According to HSE06, ZnRh3Ta3Sb2 [Imm2] has a cell volume V (Z = 2) of 335.2 Å³ and a volume per atom of 18.62 Å³.
At the PET-OMAD-S (machine-learned potential) level, In2Zn2ZrHf3 [I4mm] shows a volume of the conventional unit cell of 307.3 Å³ and a number of formula units Z of 2.
At the r2SCAN+rVV10 level, AgGe3SbTe5 [R3m] shows a unit-cell volume (hexagonal axes, Z = 3) of 815.7 Å³ and a volume per atom of 27.19 Å³.
At the r2SCAN+rVV10 level, Ag4PtSe3 [P63/mmc] shows a volume of the conventional unit cell of 301.0 Å³ and a number of atoms in the cell of 16.